Simulation summary

Calculations on Sr<sub>2</sub>Ga<sub>7</sub>Sn [P-4m2] with r2SCAN (remark: metallic, and in good metals electrons carry most of the heat) yield a bulk over shear modulus of 2.82, a longitudinal sound speed of 3.72 km/s, a transverse sound speed of 1.82 km/s, a mean sound speed of 2.05 km/s, a Debye temperature of 217 K and a minimum lattice thermal conductivity of 0.52 W/(m K).
Calculations on Y<sub>6</sub>Sb<sub>5</sub>Te [C2/m] with r2SCAN+rVV10 (remark: metallic, and in good metals electrons carry most of the heat) yield a bulk over shear modulus of 1.57, a longitudinal sound speed of 4.54 km/s, a transverse sound speed of 2.66 km/s, a mean sound speed of 2.95 km/s, a Debye temperature of 285 K and a minimum lattice thermal conductivity of 0.58 W/(m K).
With r2SCAN, we obtain for Y<sub>2</sub>Rh<sub>3</sub>Pt [R-3m] (remark: metallic, and in good metals electrons carry most of the heat) a bulk over shear modulus of 2.50, a longitudinal sound speed of 4.97 km/s, a transverse sound speed of 2.54 km/s, a mean sound speed of 2.84 km/s, a Debye temperature of 324 K and a minimum lattice thermal conductivity of 0.82 W/(m K).
Calculations on La<sub>10</sub>Sn<sub>3</sub>As<sub>3</sub> [P-62m] with r2SCAN (remark: metallic, and in good metals electrons carry most of the heat) yield a bulk over shear modulus of 1.97, a longitudinal sound speed of 3.78 km/s, a transverse sound speed of 2.08 km/s, a mean sound speed of 2.32 km/s, a Debye temperature of 218 K and a minimum lattice thermal conductivity of 0.44 W/(m K).